DFT results

Compound & Space group & Method & Result \\
\hline
BaAgPdF6 & P1 & r²SCAN & volume of the conventional unit cell 128.2 Å³; number of atoms in the cell 9; volume per atom 14.25 Å³ \\
Li$_4$Pd$_3$Ga & R-3m & r²SCAN & volume of the conventional unit cell (hexagonal axes, Z = 3) 323.3 Å³ \\
NiPt$_3$Au$_4$ & R-3m & EAM (force field) & volume of the conventional unit cell (hexagonal axes) 370.3 Å³; number of formula units Z 3; volume per atom 15.43 Å³ \\
Sc2SnSiSe6 & P-1 & r2SCAN+rVV10 & volume of the conventional unit cell 1078 Å³; number of formula units Z 4 \\
Pd$_4$B & R-3m & r²SCAN & volume of the conventional unit cell (hexagonal axes) 415.2 Å³; number of formula units Z 6 \\
Sr2YRuO6 & P21/c & r²SCAN & volume of the conventional unit cell 273.6 Å³; number of atoms in the cell 20 \\
BiO(NO$_3$) & Aem2 & r²SCAN & volume of the conventional unit cell (Z = 4) 327.4 Å³ \\
Eu$_3$Pd$_2$ & R-3 & r²SCAN & volume of the conventional unit cell (hexagonal axes, Z = 9) 1243 Å³ \\